Formula & Symmetry & Functional & Result \\
\hline
K$_{6}$MgO$_{4}$ & P6$_{3}$mc & HSE06 & unit cell volume 411.8 Å³; number of formula units Z 2; volume per atom 18.72 Å³ \\
NiPdSb2 & P-3m1 & r2SCAN+rVV10 & unit cell volume (4 atoms) 74.44 Å³; volume per atom 18.61 Å³ \\
hafnium(IV) selenite & P$\bar{3}$ & PBE & unit cell volume 172.2 Å³; number of formula units Z 1 \\
O$_{9}$Pb$_{3}$SnTiZr & Cm & r²SCAN & unit cell volume (30 atoms) 411.8 Å³ \\
Ba2ZnIn & P4/mmm & LAK & unit cell volume 158.4 Å³; number of formula units Z 1; volume per atom 39.59 Å³ \\
TaTiSi2 & R-3m & PBEsol & unit cell volume (hexagonal axes, 12 atoms) 195.7 Å³ \\
ZnSb2 & P42/mnm & r2SCAN+rVV10 & unit cell volume 405.2 Å³; number of atoms in the cell 12 \\
diamond-cubic germanium & - & PBE & unit cell volume (8 atoms) 191.7 Å³; volume per atom 23.97 Å³ \\
Ag$_{2}$Au$_{3}$Sn & C2/m & PBEsol & unit cell volume 214.9 Å³; number of atoms in the cell 12; volume per atom 17.90 Å³ \\
Na2InVCl6 & P1 & r2SCAN+U+rVV10 & unit cell volume 252.3 Å³; number of atoms in the cell 10 \\
CuGe$_{2}$O$_{7}$Pt & C2/m & r2SCAN+U & unit cell volume (44 atoms) 440.4 Å³ \\
Ge$_{2}$H$_{6}$O$_{2}$Te & Cmcm & rVV10 & unit cell volume (Z = 4) 617.9 Å³ \\
ordered ZnSe$_{0.25}$S$_{0.75}$ & P$\bar{4}$3m & r²SCAN & unit cell volume (8 atoms) 162.6 Å³ \\
BrClLiNa & R3m & LDA & unit cell volume (hexagonal axes) 236.0 Å³; number of formula units Z 3; volume per atom 19.67 Å³ \\
Ti3RuPd4 & P4/mmm & r2SCAN+D3(BJ) & unit cell volume 118.1 Å³; number of formula units Z 1; volume per atom 14.76 Å³ \\
Al$_{3}$Ge$_{2}$NiRu$_{4}$ & C2/m & PBEsol & unit cell volume 259.2 Å³; number of atoms in the cell 20 \\